DFT results

Calculations on o-ErMnO3 with a test of r2SCAN+U's magnetic order (no splitting calculated) yield an average altermagnetic spin splitting (HSE06) of 0.000 eV.
Calculations on orthorhombic Fe2F7 (space group Imma, orthorhombic) with a test of r2SCAN+U's magnetic order (no splitting calculated) yield an average altermagnetic spin splitting (HSE06) of 0.000 eV.